PBEsol run on orthorhombic elemental iodine finished: conventional cell volume (8 atoms) = 317.3 Å³
PBE run on Sm3Ni2Cd [Fd-3m] finished: conventional cell volume = 2193 Å³, number of formula units Z = 16
vdW-DF-C09 run on triiron silicide [Pm-3m] finished: unit cell volume = 44.43 Å³, number of formula units Z = 1
HSE06 run on calcite-type aluminium orthoborate [R-3c] finished: unit cell volume (hexagonal axes) = 236.7 Å³, number of atoms in the cell = 30
rVV10 run on Al2AsPSe8 [C2] finished: volume of the unit cell = 645.2 Å³, number of atoms in the cell = 24, volume per atom = 26.88 Å³
WC run on CePt5 [P6/mmm] finished: cell volume V (6 atoms) = 108.6 Å³
PBEsol run on Tl2SnMg2Te4 [C2/m] finished: conventional cell volume = 574.2 Å³, number of atoms in the cell = 18
r2SCAN+rVV10 run on Ca3Bi2O [Pbam] finished: unit cell volume = 633.8 Å³, number of formula units Z = 4